According to AM05, CuZnAl4 (space group I422) has a cell volume V (Z = 2) of 181.3 Å³. According to GGA-PBEsol, Co2TiP2 (space group P-3m1) has a cell volume V of 63.11 Å³ and a number of atoms in the cell of 5. At the HSE level, BiZnZr (space group I4/mmm) shows a cell volume V of 273.4 Å³, a number of atoms in the cell of 12 and a volume per atom of 22.78 Å³. According to GGA-PBE, zircon VGdO4 has a cell volume V (Z = 4) of 338.0 Å³. At the r²SCAN level, Zn2AuY (space group Cmcm) shows a cell volume V of 300.3 Å³ and a number of formula units Z of 4. At the GGA-PBE level, CsFeSiO4 (space group F-43m) shows a cell volume V (Z = 4) of 533.7 Å³ and a volume per atom of 19.06 Å³. At the PET-MAD-S 1.6 (machine-learned potential) level, CdZr4GeC2 (space group P-6m2) shows a cell volume V of 139.7 Å³ and a number of formula units Z of 1. At the r²SCAN level, SnAu2SrBa (space group Cm) shows a cell volume V of 868.8 Å³ and a number of atoms in the cell of 30. According to GGA-PBEsol, V3Pd6Cu2Ag (space group Cmmm) has a cell volume V (Z = 2) of 330.9 Å³. At the r²SCAN+U level, MoZnCsF6 (space group Imma) shows a cell volume V (36 atoms) of 608.4 Å³ and a volume per atom of 16.90 Å³. According to GGA-PBEsol, MoWCd2N4 (space group P-6m2) has a cell volume V of 89.82 Å³, a number of atoms in the cell of 8 and a volume per atom of 11.23 Å³. At the HSE level, Y6TeO12 (space group R-3) shows a cell volume V (hexagonal axes) of 768.9 Å³ and a number of atoms in the cell of 57. According to PET-OMAD-S (machine-learned potential), Ba (space group Im-3m) has a cell volume V of 116.2 Å³ and a number of atoms in the cell of 2. According to PET-OMat-S (machine-learned potential), InYSr2Te4 (space group P2/m) has a cell volume V of 285.6 Å³, a number of atoms in the cell of 8 and a volume per atom of 35.70 Å³. At the r²SCAN+rVV10 level, PbAsF8 (space group C2/m) shows a cell volume V (40 atoms) of 591.6 Å³. According to PET-OMAD-S (machine-learned potential), ordered Sn0.875Si0.125 (space group R3m) has a cell volume V (hexagonal axes) of 785.8 Å³ and a number of atoms in the cell of 24. According to optB86b-vdW, Ni3Ga2Al (space group P4/mmm) has a cell volume V (6 atoms) of 72.18 Å³. According to GGA-PBE, Ba2BiTaS6 (space group R-3) has a cell volume V (hexagonal axes, Z = 3) of 801.5 Å³. At the r²SCAN level, TiPo (space group P63/mmc) shows a cell volume V of 104.8 Å³ and a number of atoms in the cell of 4. At the HSE level, PbGe8Si3 (space group P3m1) shows a cell volume V (Z = 1) of 281.0 Å³. According to MACE-MPA-0 (machine-learned potential), GeS2 (space group I-42d) has a cell volume V (12 atoms) of 304.1 Å³ and a volume per atom of 25.34 Å³. According to GGA-PBEsol, CuZnLaCa (space group P3m1) has a cell volume V of 101.3 Å³ and a number of formula units Z of 1. According to PET-OMat-S (machine-learned potential), Bi2InAu2Ag (space group P-4m2) has a cell volume V (Z = 1) of 156.2 Å³. At the rev-vdW-DF2 level, AlGa3B2N6 (space group Cm) shows a cell volume V of 278.1 Å³ and a number of formula units Z of 2. At the LDA level, K4NaLiB2P4 (space group Cm) shows a cell volume V of 572.4 Å³ and a number of formula units Z of 2. According to MS2, Nb5Ga3 (space group I4/mcm) has a cell volume V (32 atoms) of 531.2 Å³. At the r²SCAN+D4 level, Bi2Li7S3Br7 (space group P3m1) shows a cell volume V (19 atoms) of 471.8 Å³ and a volume per atom of 24.83 Å³. At the r²SCAN+SOC level, Mg4Sr2Ba2Si3Ge (space group I4mm) shows a cell volume V of 654.7 Å³, a number of formula units Z of 2 and a volume per atom of 27.28 Å³. At the rVV10 level, GaIn3Te2Se2 (space group Pm) shows a cell volume V of 261.3 Å³, a number of formula units Z of 1 and a volume per atom of 32.66 Å³. According to revPBE+D3, hübnerite (WMnO4) (remark: D3 may have made this false) has a cell volume V of 136.8 Å³ and a number of atoms in the cell of 12. According to r²SCAN, CuNi2Pd4Co (space group P4mm) has a cell volume V (Z = 1) of 104.4 Å³. At the PET-OMat-S (machine-learned potential) level, SnCu2Au (space group Pmmn) shows a cell volume V of 130.0 Å³ and a number of formula units Z of 2.